Calculated properties

Pt₄B (P4/nmm) by r²SCAN → N(EF) 0.54 per eV per atom